Simulation summary

DFT-r2SCAN predicts that B-type Tm₂SiO₅ has a unit cell volume (Z = 8) of 817.3 Å³ and a volume per atom of 12.77 Å³.

MACE-MPA-0+D3(BJ) (machine-learned potential) predicts that monoclinic LaYTa₂O₈ (C2) has a unit cell volume (Z = 2) of 314.0 Å³.